## orthorhombic LiYF4 (Cmcm, no. 63)
r2SCAN0 results
theoretical smallest valence-to-conduction band separation at the same k-point: 11.25 eV
ρ: 3.97 g cm⁻³
energy relative to competing phases: 88 meV/atom
measured: LiYF4 (scheelite, I41/a): band gap 10.3 eV (single crystal), density 3.99 g/cm³ (300 K)

## hexagonal Sr2UN3Br (P6_3/mmc, no. 194)
DFT-HSE06 results
theoretical smallest valence-to-conduction band separation at the same k-point: 2.09 eV

## trigonal CaLa2GeBr4 (P-3m1, no. 164)
DFT-HSE06 results
theoretical smallest valence-to-conduction band separation at the same k-point: 0.80 eV

## monoclinic Tl2ThCl6 (C2/c, no. 15)
DFT-HSE06 results
theoretical smallest valence-to-conduction band separation at the same k-point: 4.92 eV

## rhombohedral Y4As2Te3 (R-3m, no. 166)
DFT-HSE06 results
theoretical smallest valence-to-conduction band separation at the same k-point: 1.23 eV

## tetragonal LiCuMoO4 (I-4, no. 82)
DFT-HSE06 results
theoretical smallest valence-to-conduction band separation at the same k-point: 2.45 eV

## Na2PdH3 (Fmm2)
DFT-HSE06 results
theoretical smallest valence-to-conduction band separation at the same k-point: 1.84 eV
ρ: 2.89 g cm⁻³

## tetragonal PbHgSiS4 (I-4, no. 82)
DFT-HSE06 results
theoretical smallest valence-to-conduction band separation at the same k-point: 2.57 eV
ρ: 5.60 g cm⁻³
energy relative to competing phases: 47 meV/atom